First-principles data

At the r2SCAN meta-GGA level, orthorhombic Na2Cs3Br5 in Pmmm, orthorhombic shows a unit-cell volume of 782.6 Å³ and a number of formula units Z of 2.

At the r2SCAN+rVV10 level, rhombohedral In2DyTlCl6 in R3, rhombohedral shows a unit cell volume (hexagonal axes, 30 atoms) of 903.6 Å³ and a volume per atom of 30.12 Å³.

According to rVV10, monoclinic Nb2NiSe6 in C2/m, monoclinic has a cell volume V of 404.5 Å³ and a number of formula units Z of 2.

According to DFT (PBE), HgIn2S4 in Fd-3m has a conventional cell volume (Z = 8) of 1349 Å³ and a volume per atom of 24.09 Å³.

According to HSE06 hybrid DFT, hexagonal Na2CO3 has a unit cell volume (Z = 2) of 148.1 Å³.

At the r2SCAN+rVV10 level, monoclinic AuRb4I2Br in P2/m, monoclinic shows a unit cell volume (8 atoms) of 354.5 Å³ and a volume per atom of 44.31 Å³.

At the HSE06+D3 level, CsH2I in Pmmn shows a unit-cell volume of 255.0 Å³, a number of formula units Z of 2 and a volume per atom of 31.87 Å³.

At the r2SCAN+rVV10 level, rhombohedral As4Te3 in R-3m, rhombohedral shows a cell volume V (hexagonal axes) of 568.3 Å³ and a number of atoms in the cell of 21.

According to MACE-MPA-0 (machine-learned potential), tetragonal ZnPd3La2Sb4 in P-4m2, tetragonal has a volume of the conventional unit cell (10 atoms) of 234.5 Å³ and a volume per atom of 23.45 Å³.

At the r2SCAN+U level, monoclinic Cu2FeO5B in P21/c, monoclinic shows a volume of the unit cell (Z = 4) of 355.0 Å³.

At the RPBE level, cubic HgNi2Ge in Fm-3m, cubic shows a unit cell volume of 238.4 Å³ and a number of formula units Z of 4.

According to PET-MAD-S 1.6 (machine-learned potential), tetragonal ZnSn2PbTe4 in P4mm, tetragonal has a volume of the conventional unit cell (8 atoms) of 250.8 Å³.

At the r2SCAN meta-GGA level, La3CeO4Se3 in Amm2 shows a cell volume of 461.6 Å³ and a number of atoms in the cell of 22.

According to PET-OMAD-S (machine-learned potential), C49 TiSi2 in Cmcm, orthorhombic has a conventional cell volume (Z = 4) of 167.0 Å³ and a volume per atom of 13.91 Å³.

At the r2SCANh level, orthorhombic ZnAs in Pbca, orthorhombic shows a unit cell volume of 310.1 Å³ and a number of formula units Z of 8.

At the DFT (PBE) level, CoFeF6 in P21/c shows a volume of the unit cell (16 atoms) of 220.3 Å³ and a volume per atom of 13.77 Å³.

According to r2SCAN meta-GGA, rhombohedral W5Al2 in R-3m, rhombohedral has a unit-cell volume (hexagonal axes, 21 atoms) of 327.1 Å³ and a volume per atom of 15.58 Å³.

According to r2SCAN meta-GGA, tetragonal Th2BaS4 in I-42d, tetragonal has a cell volume of 682.4 Å³ and a number of formula units Z of 4.

At the r2SCAN meta-GGA level, Co18Au20Ge3 in P3 shows a unit-cell volume of 595.7 Å³, a number of formula units Z of 1 and a volume per atom of 14.53 Å³.

At the DFT (PBEsol) level, Ta5NbN10 in Amm2 shows a cell volume V of 405.4 Å³, a number of atoms in the cell of 32 and a volume per atom of 12.67 Å³.

According to r2SCAN+rVV10, trigonal Au3CsS2 in P-3m1, trigonal has a unit-cell volume (6 atoms) of 167.0 Å³ and a volume per atom of 27.83 Å³.

At the DFT-LDA level, MgPbPAs in I212121 shows a volume of the conventional unit cell (Z = 4) of 429.9 Å³.

At the r2SCAN+SOC level, NaLa2TaO6 in P21/c shows a volume of the conventional unit cell (20 atoms) of 277.4 Å³ and a volume per atom of 13.87 Å³.

At the MACE-MPA-0 (machine-learned potential) level, tetragonal Sn2Ir in I4/mcm, tetragonal shows a unit-cell volume of 242.6 Å³ and a number of formula units Z of 4.